First-principles data

GeSiN2O in P21
functional: PBE
volume: 13.2 Å³ per atom

NaSr2Ni2N3 in I4/mmm
functional: HSE06
computed E_g^dir: 1.10 eV